Calculated properties

ZrNi4Sn in F-43m, cubic by r2SCAN → modulus of elasticity in shear 70.5 GPa, Young's modulus 187 GPa, ν 0.33, crystallographic density D_x 9.11 g/cm3, inverse volume compressibility 180 GPa, universal elastic anisotropy index 0.23
HfTiGe2Sb2 in P4mm, tetragonal by r2SCAN → volume-normalized absorption cross section of a small nanosphere in water (400–700 nm) 8.7 μm²/μm³, volume-normalized absorption cross section of a small nanosphere in water (700–1350 nm) 4.8 μm²/μm³
molybdenum oxydibromide in C2/m, monoclinic by a test of r2SCAN+U+rVV10's magnetic order (no splitting calculated) → mean altermagnetic spin-splitting energy calculated with the HSE06 hybrid functional 0.000 eV
LaPd3Se4 in Pm-3n, cubic by r2SCAN, harmonic → lowest optical phonon frequency ω_opt(Γ) in r2SCAN (< 0 if imaginary) 18 cm^-1, highest Γ-point phonon frequency without LO-TO splitting (r2SCAN) 231 cm^-1, lowest r2SCAN phonon frequency at zone-boundary points q = G/2 (negative if imaginary) 33 cm^-1, r2SCAN imaginary soft-mode frequency (most negative value, 0 if none) 0 cm^-1, upper limit of the r2SCAN phonon spectrum 231 cm^-1, mode-averaged phonon frequency ω_avg from the r2SCAN meta-GGA 138 cm^-1
CoMn4O8 in C2/m, monoclinic by r2SCAN+U → modulus of elasticity in shear 60.0 GPa, Young's modulus 152 GPa, ν 0.27, crystallographic density D_x 4.61 g/cm3, inverse volume compressibility 95.8 GPa, universal elastic anisotropy index 2.2
CuCdGaS3 in Cm, monoclinic, Va_S defect, site 2a: 0.51 0 0.23 by r2SCAN with HSE06 band edges → (+2/0) level relative to the valence band maximum 0.15 eV, (+2/0) level's depth below the conduction band minimum 1.27 eV
LaYRu2Si2 in P4mm, tetragonal by r2SCAN → unscreened Drude ħω_p 2.82 eV, smallest eigenvalue of the unscreened plasma frequency tensor 2.61 eV, lowest bulk plasmon energy 8.37 eV, absorptance averaged over the solar spectrum in the opaque limit 51 %, light transmittance τ_v of a 10 nm layer 28 %, hyperbolic spectral bandwidth Δ(ħω) 0.00 eV
3C-silicon carbide in F-43m, cubic, Va_Si–O_C pair by HSE06 (remark: v_Si can rearrange into a lower defect) → binding energy of the complex for E_F = E_v + E_g/2 (> 0 is attractive) 3.26 eV, binding energy of the complex for n-type limit, E_F = E_c (> 0 is attractive) 4.31 eV, binding energy of the complex for neutral defects (> 0 is attractive) 5.09 eV
Ba2InTiO6 in Fm-3m, cubic by HSE06 → calculated bandgap E_g for a single spin orientation 5.45 eV
hexagonal tungsten disulfide (0001)/tetragonal scandium vanadate (101) by r2SCAN+rVV10 with HSE06 band edges → valence band offset ΔE_v (positive if lower in ScVO4) 1.76 eV, conduction band offset ΔE_c (positive if lower in ScVO4) -0.88 eV
cubic zinc selenide (110) on a tetragonal zinc phosphide (100) substrate, coincidence cell 2 by r2SCAN+rVV10 → work per unit area to separate the interface into two free surfaces 1.26 J/m2, d_min (film–substrate) 2.33 Å, interface dipole (ID) 0.0962 eV
dibarium trisilicate in P21, monoclinic, Al_Si defect, site 2a: 0.47 0.53 0.81 by r2SCAN with HSE06 band edges → zero-phonon line energy E_ZPL for capture of an electron by the defect with charge 0 5.06 eV, mean phonon energy ħω for electron capture at q = 0 63 meV, emission maximum assuming radiative electron capture by a center of charge 0 4.05 eV